[r2SCAN] Ce₂ZrN₃ (space group P3̄m1), (101̄2) surface: r2SCAN-calculated energy of nondissociative adsorption of N₂ = -0.60 eV